formula & space group & theory & cell volume [Å³] & number of formula units Z & volume per atom [Å³] \\
\hline
CdZn3Se4 & P-43m & HSE06 & 196.2 & 1 & 24.53 \\